Calculated properties

- Sr₅InAl₈ (R3̄m): DFT (r2SCAN) unscreened free-electron (Drude) plasma energy 3.03 eV, minimum principal-axis bare plasma energy ħω_p,min 1.95 eV, lowest-energy plasmon 11.91 eV, solar-weighted absorptance of an optically thick sample 41 %, luminous transmittance T_lum for a 10 nm thin film 20 %, hyperbolic window width 0.00 eV
- BaAg₂Sn₂ (P4/nmm): DFT (r2SCAN) unscreened free-electron (Drude) plasma energy 4.97 eV, minimum principal-axis bare plasma energy ħω_p,min 3.82 eV, lowest-energy plasmon 10.72 eV, negative of the ratio of the real to the imaginary part of the permittivity at 633 nm 0.61, solar-weighted absorptance of an optically thick sample 39 %, luminous transmittance T_lum for a 10 nm thin film 48 %
- Mo2FePt (P4/mmm): DFT (r2SCAN) unscreened free-electron (Drude) plasma energy 5.32 eV, minimum principal-axis bare plasma energy ħω_p,min 4.64 eV, negative of the ratio of the real to the imaginary part of the permittivity at 633 nm 0.08, solar-weighted absorptance of an optically thick sample 34 %, luminous transmittance T_lum for a 10 nm thin film 11 %, hyperbolic window width 0.00 eV
- Mg₃Rh₂ (P4/mbm): DFT (r2SCAN) unscreened free-electron (Drude) plasma energy 2.73 eV, minimum principal-axis bare plasma energy ħω_p,min 1.95 eV, lowest-energy plasmon 13.02 eV, negative of the ratio of the real to the imaginary part of the permittivity at 633 nm 0.19, solar-weighted absorptance of an optically thick sample 42 %, luminous transmittance T_lum for a 10 nm thin film 32 %
- BaNiCuSi (P6̄m2): DFT (r2SCAN) unscreened free-electron (Drude) plasma energy 4.69 eV, minimum principal-axis bare plasma energy ħω_p,min 1.64 eV, lowest-energy plasmon 11.09 eV, negative of the ratio of the real to the imaginary part of the permittivity at 633 nm 0.28, solar-weighted absorptance of an optically thick sample 44 %, luminous transmittance T_lum for a 10 nm thin film 44 %
- Hf₃GeC (Cmcm): DFT (r2SCAN) unscreened free-electron (Drude) plasma energy 4.10 eV, minimum principal-axis bare plasma energy ħω_p,min 3.26 eV, lowest-energy plasmon 19.11 eV, solar-weighted absorptance of an optically thick sample 50 %, luminous transmittance T_lum for a 10 nm thin film 32 %, hyperbolic window width 0.00 eV
- LaMgPtAu (R3m): DFT (r2SCAN) unscreened free-electron (Drude) plasma energy 4.62 eV, minimum principal-axis bare plasma energy ħω_p,min 3.51 eV, lowest-energy plasmon 11.05 eV, negative of the ratio of the real to the imaginary part of the permittivity at 633 nm 0.27, solar-weighted absorptance of an optically thick sample 40 %, luminous transmittance T_lum for a 10 nm thin film 39 %
- CaMgZn (P4/nmm): DFT (r2SCAN) unscreened free-electron (Drude) plasma energy 5.58 eV, minimum principal-axis bare plasma energy ħω_p,min 3.60 eV, lowest-energy plasmon 10.67 eV, negative of the ratio of the real to the imaginary part of the permittivity at 633 nm 1.5, solar-weighted absorptance of an optically thick sample 24 %, luminous transmittance T_lum for a 10 nm thin film 40 %
- MgPdSn₃ (C2/m): DFT (r2SCAN) unscreened free-electron (Drude) plasma energy 4.27 eV, minimum principal-axis bare plasma energy ħω_p,min 3.39 eV, lowest-energy plasmon 13.14 eV, negative of the ratio of the real to the imaginary part of the permittivity at 633 nm 0.34, solar-weighted absorptance of an optically thick sample 30 %, luminous transmittance T_lum for a 10 nm thin film 15 %
- LaPd₈P₂ (C2/m): DFT (r2SCAN) unscreened free-electron (Drude) plasma energy 3.32 eV, minimum principal-axis bare plasma energy ħω_p,min 2.93 eV, lowest-energy plasmon 21.56 eV, negative of the ratio of the real to the imaginary part of the permittivity at 633 nm 0.27, solar-weighted absorptance of an optically thick sample 40 %, luminous transmittance T_lum for a 10 nm thin film 26 %
- PdCuAu₆ (P4/mmm): DFT (r2SCAN) unscreened free-electron (Drude) plasma energy 7.38 eV, lowest-energy plasmon 23.67 eV, negative of the ratio of the real to the imaginary part of the permittivity at 633 nm 0.80, solar-weighted absorptance of an optically thick sample 28 %, luminous transmittance T_lum for a 10 nm thin film 38 %, hyperbolic window width 0.00 eV
- Cu₂GaAl (Pmmn): DFT (r2SCAN) unscreened free-electron (Drude) plasma energy 5.81 eV, minimum principal-axis bare plasma energy ħω_p,min 5.16 eV, lowest-energy plasmon 15.97 eV, negative of the ratio of the real to the imaginary part of the permittivity at 633 nm 0.17, solar-weighted absorptance of an optically thick sample 29 %, luminous transmittance T_lum for a 10 nm thin film 9 %
- Pd₆Au₅S (Immm): DFT (r2SCAN) unscreened free-electron (Drude) plasma energy 3.52 eV, minimum principal-axis bare plasma energy ħω_p,min 2.97 eV, negative of the ratio of the real to the imaginary part of the permittivity at 633 nm 0.31, solar-weighted absorptance of an optically thick sample 39 %, luminous transmittance T_lum for a 10 nm thin film 26 %, hyperbolic window width 0.00 eV
- LuPtP (P6̄m2): DFT (r2SCAN) unscreened free-electron (Drude) plasma energy 4.63 eV, minimum principal-axis bare plasma energy ħω_p,min 4.55 eV, solar-weighted absorptance of an optically thick sample 52 %, luminous transmittance T_lum for a 10 nm thin film 35 %, hyperbolic window width 0.00 eV
- Ac2Ga2S (R-3m): r2SCAN+rVV10 unscreened free-electron (Drude) plasma energy 2.86 eV, minimum principal-axis bare plasma energy ħω_p,min 2.65 eV, lowest-energy plasmon 12.49 eV, solar-weighted absorptance of an optically thick sample 55 %, luminous transmittance T_lum for a 10 nm thin film 29 %, hyperbolic window width 0.00 eV
- Sr5MgGa4 (P4/mmm): DFT (r2SCAN) unscreened free-electron (Drude) plasma energy 4.58 eV, minimum principal-axis bare plasma energy ħω_p,min 3.82 eV, lowest-energy plasmon 10.42 eV, negative of the ratio of the real to the imaginary part of the permittivity at 633 nm 0.75, solar-weighted absorptance of an optically thick sample 32 %, luminous transmittance T_lum for a 10 nm thin film 38 %
- CsCl-type YZn: DFT (r2SCAN) unscreened free-electron (Drude) plasma energy 4.45 eV, lowest-energy plasmon 12.77 eV, solar-weighted absorptance of an optically thick sample 48 %, luminous transmittance T_lum for a 10 nm thin film 26 %, mean ε2 over 800–2500 nm (interband only, no Drude term) 12
- BaAuSn₂As (Cmcm): r2SCAN+rVV10 unscreened free-electron (Drude) plasma energy 3.09 eV, minimum principal-axis bare plasma energy ħω_p,min 3.02 eV, lowest-energy plasmon 11.75 eV, negative of the ratio of the real to the imaginary part of the permittivity at 633 nm 0.02, solar-weighted absorptance of an optically thick sample 43 %, luminous transmittance T_lum for a 10 nm thin film 26 %
- CaAg₂Zn (Pnma): DFT (r2SCAN) unscreened free-electron (Drude) plasma energy 4.79 eV, minimum principal-axis bare plasma energy ħω_p,min 4.01 eV, lowest-energy plasmon 8.90 eV, negative of the ratio of the real to the imaginary part of the permittivity at 633 nm 0.96, solar-weighted absorptance of an optically thick sample 26 %, luminous transmittance T_lum for a 10 nm thin film 34 %
- Sc4AgAl12 (Im-3m): DFT (r2SCAN) unscreened free-electron (Drude) plasma energy 3.35 eV, lowest-energy plasmon 14.93 eV, negative of the ratio of the real to the imaginary part of the permittivity at 633 nm 0.19, solar-weighted absorptance of an optically thick sample 37 %, luminous transmittance T_lum for a 10 nm thin film 18 %, mean ε2 over 800–2500 nm (interband only, no Drude term) 44
- Nd₂BiO₂ (I4/mmm): DFT (r2SCAN) unscreened free-electron (Drude) plasma energy 4.38 eV, minimum principal-axis bare plasma energy ħω_p,min 0.21 eV, lowest-energy plasmon 2.15 eV, transparency window width above the plasmon energy 0.47 eV, solar-weighted absorptance of an optically thick sample 49 %, luminous transmittance T_lum for a 10 nm thin film 94 %
- BaSrAgZn (Amm2): DFT (r2SCAN) unscreened free-electron (Drude) plasma energy 3.31 eV, minimum principal-axis bare plasma energy ħω_p,min 2.36 eV, lowest-energy plasmon 7.65 eV, negative of the ratio of the real to the imaginary part of the permittivity at 633 nm 1.2, solar-weighted absorptance of an optically thick sample 34 %, luminous transmittance T_lum for a 10 nm thin film 50 %
- SrIr₄Sn₆ (I4̄2m): DFT (r2SCAN) unscreened free-electron (Drude) plasma energy 2.92 eV, minimum principal-axis bare plasma energy ħω_p,min 1.62 eV, lowest-energy plasmon 14.76 eV, solar-weighted absorptance of an optically thick sample 56 %, luminous transmittance T_lum for a 10 nm thin film 22 %, hyperbolic window width 0.25 eV
- Sc₃P₂Se (P6₃/mmc): DFT (r2SCAN) unscreened free-electron (Drude) plasma energy 3.24 eV, minimum principal-axis bare plasma energy ħω_p,min 0.83 eV, lowest-energy plasmon 17.94 eV, threshold photon energy ħω_ib for interband absorption 0.68 eV, solar-weighted absorptance of an optically thick sample 60 %, luminous transmittance T_lum for a 10 nm thin film 48 %
- BaPdAl (P213): DFT (r2SCAN) unscreened free-electron (Drude) plasma energy 2.99 eV, negative of the ratio of the real to the imaginary part of the permittivity at 633 nm 0.07, solar-weighted absorptance of an optically thick sample 48 %, luminous transmittance T_lum for a 10 nm thin film 30 %, mean ε2 over 800–2500 nm (interband only, no Drude term) 18
- Mg₃RhZn (Pmmn): DFT (r2SCAN) unscreened free-electron (Drude) plasma energy 5.49 eV, minimum principal-axis bare plasma energy ħω_p,min 4.55 eV, lowest-energy plasmon 12.17 eV, negative of the ratio of the real to the imaginary part of the permittivity at 633 nm 0.55, solar-weighted absorptance of an optically thick sample 30 %, luminous transmittance T_lum for a 10 nm thin film 29 %
- quadruple perovskite EuCu₃Mn₄O₁₂: r2SCAN+U unscreened free-electron (Drude) plasma energy 1.96 eV, solar-weighted absorptance of an optically thick sample 74 %, luminous transmittance T_lum for a 10 nm thin film 65 %, mean ε2 over 800–2500 nm (interband only, no Drude term) 1.8
- ScZr4Pt5Sn5 (R3m): DFT (r2SCAN) unscreened free-electron (Drude) plasma energy 1.40 eV, minimum principal-axis bare plasma energy ħω_p,min 0.98 eV, lowest-energy plasmon 14.08 eV, solar-weighted absorptance of an optically thick sample 59 %, luminous transmittance T_lum for a 10 nm thin film 22 %, hyperbolic window width 0.00 eV
- LaPd₄Ga₆ (P6̄m2): DFT (r2SCAN) unscreened free-electron (Drude) plasma energy 4.97 eV, minimum principal-axis bare plasma energy ħω_p,min 4.18 eV, lowest-energy plasmon 13.04 eV, negative of the ratio of the real to the imaginary part of the permittivity at 633 nm 0.70, solar-weighted absorptance of an optically thick sample 31 %, luminous transmittance T_lum for a 10 nm thin film 30 %
- SrPd₃Ag₉ (C2/m): DFT (r2SCAN) unscreened free-electron (Drude) plasma energy 5.34 eV, minimum principal-axis bare plasma energy ħω_p,min 5.21 eV, lowest-energy plasmon 7.05 eV, negative of the ratio of the real to the imaginary part of the permittivity at 633 nm 0.87, solar-weighted absorptance of an optically thick sample 31 %, luminous transmittance T_lum for a 10 nm thin film 41 %
- Ti₂GaAl₂ (P4/m): DFT (r2SCAN) unscreened free-electron (Drude) plasma energy 3.19 eV, minimum principal-axis bare plasma energy ħω_p,min 2.84 eV, lowest-energy plasmon 16.57 eV, solar-weighted absorptance of an optically thick sample 44 %, luminous transmittance T_lum for a 10 nm thin film 25 %, hyperbolic window width 0.00 eV
- Zr₂FeIr (P4/mmm): DFT (r2SCAN) unscreened free-electron (Drude) plasma energy 4.53 eV, minimum principal-axis bare plasma energy ħω_p,min 4.17 eV, lowest-energy plasmon 13.02 eV, solar-weighted absorptance of an optically thick sample 42 %, luminous transmittance T_lum for a 10 nm thin film 24 %, hyperbolic window width 0.00 eV